First-principles data

## FeIn$_2$Se$_4$ (iron indium selenide) (I$\bar{4}$2m, no. 121), at 600 kelvin
r2SCAN+rVV10 results
lattice component of thermal conductivity (κ$_l$): 2.4 W/m-K
isotopically pure lattice thermal conductivity: 2.4 W/m-K
lattice contribution to the thermal conductivity with 100 nm grains: 1.7 W/m-K
lattice thermal diffusivity: 1.6 mm²/s
volumetric heat capacity at constant volume: 1.50 MJ/(m³ K)
heat-capacity-weighted anharmonic linewidth-to-frequency ratio in percent: 2.7

## ordered MoGe$_{0.4}$Si$_{0.6}$ (P4/mmm, no. 123)
DFT-HSE06 results
calculated energy gap: 0.00 eV

## NaZnSeH (R$\bar{3}$m, no. 166), +0.75% isotropic strain within the (11$\bar{2}$0) plane
DFT-PBEsol results
calculated energy gap: 2.04 eV

## Ti3W (Fm-3m)
DFT-r2SCAN results
number of 3d electrons per titanium atom in filled states: 2.9
occupied Ti 3d band centre relative to E$_F$: -1.31 eV
number of 5d electrons per tungsten atom in filled states: 5.2
occupied W 5d band centre relative to E$_F$: -1.60 eV

## Na3Cu3SeS2 (Cmcm), gap: HSE06, wavelength: 589, thickness: 500
an independent-particle absorption spectrum with spin-orbit coupling (r2SCAN, with HSE06's shift) results
calculated blueshift of the optical absorption onset from the electronic band gap, spin–orbit effects included: 0.00 eV
real part of the complex refractive index at 589 nm including spin-orbit effects: 2.62
Δn (589 nm, with SOC): 0.584

## BSe, sheet, two layers, turned 180°, Se over Se
rVV10 results
interlayer binding energy of the bilayer: 0.264 J/m2

## LBO (LiB$_3$O$_5$)
r2SCAN+D4 results
formation energy per atom: -2.61 eV per atom
experimental value: formation enthalpy = -1113.7 kcal/mol for Li2B6O10, or -2.683 eV/atom (polycrystal, 298 K, solution calorimetry)

## SrCu$_2$O$_4$ (strontium copper oxide) (I4$_1$/a, no. 88), holes
r2SCAN + spin-orbit coupling results
remark: The undoped crystal's own electrons and holes change the coefficient by 10 μV/K or more up to 10¹⁸ per cm³ at 600 K and up to 10¹⁹ at 900 K, and the second set's often at heavier doping and lower temperature too. Those values, of which some even have their sign reversed, hang on the gap, and on giving electrons and holes the same relaxation time. r2SCAN usually makes a gap too narrow. HSE06 gives these bands a gap of 2.30 eV; The holes are so heavy that they may hop rather than move in bands, which the calculation assumes
S at carrier concentration 1e+18 cm⁻³ and T = 300 K: 834 μV K⁻¹
S at carrier concentration 1e+19 cm⁻³ and T = 300 K: 635 μV K⁻¹
S at carrier concentration 1e+20 cm⁻³ and T = 300 K: 437 μV K⁻¹
S at carrier concentration 1e+21 cm⁻³ and T = 300 K: 236 μV K⁻¹

## TlFeMo2O8 (Pnma)
r2SCAN+U shifted to the HSE06 gap results
static refractive index n(0): 2.09
high-frequency dielectric constant ε$_∞$: 4.39
index of refraction n for 589 nm light: 2.17
double refraction at long wavelengths: 0.020
birefringence at 589 nm: 0.018
reciprocal dispersive power: 19

## BaGaSb (barium gallium antimonide) (P3m1, no. 156)
r2SCAN+rVV10 results
number of 5p electrons per barium atom in filled states: 5.9
Ba 5p-band center vs. VBM (occupied states): -13.87 eV
number of 4s electrons per gallium atom in filled states: 1.5
Ga 4s-band center vs. VBM (occupied states): -5.74 eV
number of 4p electrons per gallium atom in filled states: 2.3
number of 5s electrons per antimony atom in filled states: 1.6

## Nb$_2$CrRuN$_2$ (niobium chromium ruthenium nitride) (P4mm, no. 99), (110)-oriented surface, 4.3 Å slab
DFT-PBEsol results
vacuum work function: 4.04 eV

## ZrTiN (C2/m)
DFT-r2SCAN results
average QTAIM atomic volume of Zr: 18.0 Å^3
average QTAIM atomic volume of Ti: 13.2 Å^3
average QTAIM atomic volume of N: 11.9 Å^3

## Ag2HgSiTe3Se (Cm)
r2SCAN + spin-orbit coupling results
remark: The undoped crystal's own electrons and holes change the coefficient by 10 μV/K or more up to 10¹⁸ per cm³ at 600 K and up to 10¹⁹ at 900 K, and the second set's often at heavier doping and lower temperature too. Those values, of which some even have their sign reversed, hang on the gap, and on giving electrons and holes the same relaxation time. r2SCAN usually makes a gap too narrow. HSE06 gives these bands a gap of 0.83 eV
intrinsic Seebeck coefficient at room temperature with DOS scattering: -403 μV K⁻¹
intrinsic Seebeck coefficient at 600 K with DOS scattering: -240 μV K⁻¹
intrinsic Seebeck coefficient at 900 K with DOS scattering: -194 μV K⁻¹

## intermetallic CuAu$_4$ (I4/mmm, no. 139)
DFT-r2SCAN results
g(E$_F$): 0.27 per eV per atom

## BaMg$_2$O$_3$ (barium magnesium oxide) (Immm, no. 71), under 12 GPa
DFT-PBEsol results
static dielectric constant ε$_0$: 13.1

## In$_2$S$_3$ (indium sulfide) (P6$_1$, no. 169)
r2SCAN+rVV10 results
Pugh ratio (K/G): 2.03
v$_l$: 3.35 km s⁻¹
transverse sound velocity: 1.82 km s⁻¹
average acoustic velocity: 2.03 km s⁻¹
Debye temperature: 205 K
theoretical minimum κ$_L$: 0.45 W/m-K

## intermetallic Ag$_2$Au$_3$In (C2, no. 5)
DFT-r2SCAN results
DOS within ~0.2 eV of E$_F$: 0.310 states/eV per atom

## ScSbS3 (P21/m)
r2SCAN + spin-orbit coupling results
spin splitting of the valence band: 0.00 meV
valence-band spin-splitting constant: 0.00 eV Å
spin splitting of the conduction band: 0.00 meV
spin-splitting coefficient α$_{CB}$: 0.00 eV Å

## intermetallic Pd$_{15}$Cu$_4$Cd (P4/mmm, no. 123)
r2SCANh results
total magnetic moment per atom: 0.23 Bohr magnetons per atom

## orthorhombic PtSi (Pnma, no. 62)
DFT-r2SCAN results
remark: without LO-TO splitting
highest optical phonon frequency at Γ: 411 cm^-1

## Cs$_2$PbZn$_2$S$_4$ (cesium lead zinc sulfide) (C2/m, no. 12), (010)-oriented surface, 4.0 Å slab
HSE03+SOC results
conduction band minimum below the vacuum level: 2.14 eV

## Ag2InSnTe4 (I-42m)
r2SCAN+rVV10 results
plasma frequency ω$_p$: 2.04 eV
Fermi velocity v$_F$ (rms): 3.89 ×10⁵ m/s
resistivity–mean free path product (ρλ): 49.2 ×10⁻¹⁶ Ω m²
ω$_p$,min: 1.10 eV
plasma frequency along the direction where it is highest: 2.38 eV
ρλ along the most favorable axis: 38.1 ×10⁻¹⁶ Ω m²

## Rb3LiI8 (Cm)
DFT-r2SCAN results
formation energy per atom: -1.23 eV per atom

## AgMg$_{15}$Si$_{16}$O$_{48}$ (Cmm2, no. 35)
HSEsol results
density: 4.36 g cm⁻³
energy above the lowest-energy combination of other phases: 216 meV atom⁻¹